Simulation summary

Bi2Y (#140) was studied in r2SCAN+rVV10, where its absorptive part ε2 of the interband dielectric function averaged from 800 to 2500 nm equals 15.
Within HSE06+SOC, n-type carriers in W2ScCuO8 (#2) is found to have a S (300 K, doping 1e+18 cm⁻³) of -646 μV/K, a S (300 K, doping 1e+19 cm⁻³) of -448 μV/K, a S (300 K, doping 1e+20 cm⁻³) of -255 μV/K and a S (300 K, doping 1e+21 cm⁻³) of -97 μV/K.
Within r2SCAN+rVV10, TaAt4 (#12) is found to have a 5d orbital population per Ta atom (occupied states) of 3.8, a band center ε_5d − E_VBM of occupied Ta states of -2.68 eV, a 6p orbital population per At atom (occupied states) of 5.1 and a band center ε_6p − E_VBM of occupied At states of -2.66 eV.
PdMg3Ca (#62) was studied in DFT-r2SCAN, where its Re(ε) at 633 nm equals -16 and its dielectric loss factor ε″ at 633 nm wavelength equals 5.9.
Within r2SCAN+rVV10, Rb2CsI2Br (#139) is found to have a 5p orbital population per Cs atom (occupied states) of 6.0, a band center ε_5p − E_VBM of occupied Cs states of -6.79 eV, a 4p orbital population per Rb atom (occupied states) of 6.0, a band center ε_4p − E_VBM of occupied Rb states of -9.36 eV, a 5p orbital population per I atom (occupied states) of 5.8 and a band center ε_5p − E_VBM of occupied I states of -0.41 eV.
Within DFT-r2SCAN, AlB2-type ZrB2 (at a temperature of 600 K) is found to have a median phonon MFP for thermal transport of 76 nm, a median phonon group velocity (heat-carrying modes) of 5.0 km/s and a thermal-conductivity-weighted median phonon lifetime of 13 ps.
AgTlGeF6 (P312) was studied in DFT-PBEsol, where its lowest optical-branch frequency at the BZ center (negative for an imaginary mode) equals 15.46 1/cm.
Within DFT-r2SCAN, Au3AgCu4 (#139) (remark: metallic, and in good metals electrons carry most of the heat) is found to have a K/G of 4.58, a longitudinal sound velocity vL of 3.76 km/s, a transverse sound velocity of 1.55 km/s, an average sound velocity of 1.75 km/s, a T_Debye of 214 K and an amorphous limit of the lattice thermal conductivity of 0.64 W m⁻¹ K⁻¹.